Simulation summary

At the DFT-r2SCAN level, Sn3InIr2Ba2 (Cm) shows a ħω_p (intraband, unscreened) of 3.57 eV, a minimum Drude plasma frequency over polarization directions of 2.78 eV, an energy of the lowest plasmon mode of 11.84 eV, a plasmonic FOM (−Re ε/Im ε) at 633 nm of 0.09, a solar absorptance αs (opaque) of 49 % and a visible light transmittance of a 10 nm film of 38 %. According to DFT-HSE06, C13H10Br2N2 (C2/c) has a calculated direct gap Eg^dir of 4.48 eV and a calculated band-gap energy (incl. SOC) of 4.42 eV. At the AM05 level, InBiCa2S5 (Cmc21) (at 4 GPa) shows a calculated minimum direct band gap of 1.841 eV. According to DFT-r2SCAN, ZnAu3V2 (P4/mmm) has an electronic density of states near the Fermi level (within about 0.4 eV) of 0.623 states/eV per atom and a highest spin magnetic moment among all atomic sites of 2.015 Bohr magnetons. At the DFT-PBEsol level, MoIr3 (P63/mmc) shows an electronic density of states near the Fermi level (within about 0.4 eV) of 0.622 states/eV per atom. At the DFT-HSE06 level, GaIr2Ta2Sb (I-42d) shows a calculated VBM–CBM gap of 1.4 eV. According to PET-OMAD-S+D3(BJ) (machine-learned potential), SbSeBr (P63mc) has a Voigt–Reuss–Hill shear modulus of 15.83 GPa, a modulus of elasticity (Hill average) of 40.64 GPa, an elastic tensor component C11 of 56.67 GPa, an elastic tensor component C12 of 25.19 GPa, an elastic tensor component C13 of 19.14 GPa and an elastic tensor component C33 of 45.04 GPa. At the RPA+ on HSE06's orbitals level, Co interstitial migration in zinc-blende boron nitride (charge state 0, unpaired electrons: 1) (remark: this method missed its lab check) shows an activation energy for 3D migration of 0.81 eV. At the DFT-r2SCAN level, Al3Cu2PdZrSc2 (Amm2) shows an EFG tensor eigenvalue Vzz for Sc of -2.29 ×10²¹ V/m², a quadrupole asymmetry parameter for scandium of 0.08, an absolute value of the nuclear quadrupole coupling constant of scandium of 12.2 MHz, a highest zero-field quadrupole resonance frequency of the Sc nuclei of 2.61 MHz, an EFG tensor eigenvalue Vzz for Zr of -3.53 ×10²¹ V/m² and a quadrupole asymmetry parameter for zirconium of 0.43. According to r2SCAN+rVV10 with HSE06 band edges, the orthorhombic bismuth sulfide (100)/tetragonal lanthanum oxyfluoride (100) heterojunction has a valence band discontinuity ΔEv (positive if higher in the film) of 1.00 eV. According to r2SCAN with HSE06 band edges, a Be vacancy defect in chalcopyrite beryllium silicon nitride has a zero-phonon line (ZPL) for electron capture at q = -1 of 2.19 eV, a Franck–Condon relaxation energy on electron trapping by the -1 charge state of 0.78 eV, an average phonon energy for electron capture in charge state -1 of 99 meV, a HR factor S, lower limit (e⁻ capture, charge state -1) of 7.8, a classical NMP barrier (e⁻ capture, initial charge state -1) of 0.64 eV and a luminescence peak if a centre of charge -1 captures an electron radiatively of 1.41 eV. According to DFT-r2SCAN, LiGeBO4 (I-4) (at 300 K) has a phonon thermal conductivity (κph) of 22 W/m-K, a κL (isotopically pure) of 23 W/m-K, a polycrystalline lattice thermal conductivity (100 nm grain size) of 12 W/m-K, a phonon thermal diffusivity Dph of 8.6 mm²/s, a CV of 2.53 MJ/(m³ K) and a heat-capacity-weighted anharmonic linewidth-to-frequency ratio in percent of 0.82. According to r2SCAN+rVV10, GaAuBa2 (R3m) has a net spin magnetic moment including spin–orbit interaction of 0.47 μB per formula unit. At the r2SCAN+DMFT at 600 K with a fixed double counting, paramagnetic level, L21 InMnNi2 shows an energy gap from paramagnetic DMFT of 0.0 eV, a largest DMFT instantaneous on-site magnetic moment (z component) of 3.77 Bohr magnetons and a maximum persistent local magnetic moment along one axis in the paramagnetic state (DMFT) of 3.63 Bohr magnetons. At the DFT-r2SCAN level, SrPdSn3 (I4mm) shows a DOS(EF) (with SOC) of 0.35 per eV per atom. At the r2SCAN+rVV10 level, Cu2AsF (P21) shows a calculated density of 6.67 g/cm^3, an energy above the convex hull of competing phases of 40 meV per atom, a cohesive energy of 3.78 eV/atom and an electronic DOS g(EF) of 0.22 per eV per atom. At the r2SCAN and r2SCAN+rVV10 level, 1T-zirconium diselenide (P-3m1) shows an ion-clamped dielectric constant of 10.6, an ionic dielectric constant of 29.5, a n of 3.26, a birefringence δ of 1.012, a sub-gap reflectivity R of 0.282 and an electronic polarizability αe of 14.0 Å³ per formula unit. According to DFT-r2SCAN, WLa2N3 (C2/c) has a total magnetic moment per atom of 0.0 μB per atom. According to DFT-r2SCAN, Sn2Cu6Ba (P4/mmm) has a DOS(EF) (with SOC) of 0.33 per eV per atom. At the DFT-r2SCAN level, Ga3AgLa2 (P3m1) shows a ħω_p (intraband, unscreened) of 1.60 eV, a minimum Drude plasma frequency over polarization directions of 1.19 eV, an energy of the lowest plasmon mode of 12.49 eV, a solar absorptance αs (opaque) of 43 %, a visible light transmittance of a 10 nm film of 20 % and a hyperbolic bandwidth of 0.00 eV. At the DFT-r2SCAN level, Zn6Au2Ca (P4/mmm) shows an EFG tensor eigenvalue Vzz for Ca of 2.44 ×10²¹ V/m², a quadrupole asymmetry parameter for calcium of 0.00, an absolute value of the nuclear quadrupole coupling constant of calcium of 2.41 MHz and a highest zero-field quadrupole resonance frequency of the Ca nuclei of 0.516 MHz. At the DFT-r2SCAN level, HgAg2SiTe4 (I-4) (temperature: 600, carriers: holes, doping: 19) shows a ratio of the maximum p-type power factor along the best axis to the worst-axis power factor at the same carrier concentration (AMSET, 600 K) of 1.1, a p-type zT_max at 600 K for an assumed κ_lat of 0.54, a hole deformation potential of 2.7 eV, an ε∞ (AMSET input) of 10.8, a static dielectric constant εs (AMSET input) of 15.5 and an effective polar phonon energy of 10 meV. At the r2SCAN+rVV10 level, amorphous Si0.72Y0.28O1.59N0.18 (remark: a learned potential made the glass; this method failed its lab check; its conductivities tend to be low) shows an Allen–Feldman thermal conductivity κAF at T = 100 K of 0.406 W/m-K, an Allen–Feldman thermal conductivity κAF at T = 150 K of 0.559 W/m-K, an Allen–Feldman thermal conductivity κAF at T = 200 K of 0.666 W/m-K, an Allen–Feldman thermal conductivity κAF at T = 250 K of 0.744 W/m-K, an Allen–Feldman thermal conductivity κAF at T = 400 K of 0.882 W/m-K and an Allen–Feldman thermal conductivity κAF at T = 500 K of 0.932 W/m-K. At the r2SCAN+rVV10 level, amorphous Sn80Ga20 oxide (remark: a learned potential made the glass) shows an isochoric specific heat capacity from harmonic phonons at 500 K of 0.462 J/(g K) and an isochoric specific heat capacity from harmonic phonons at 600 K of 0.478 J/(g K).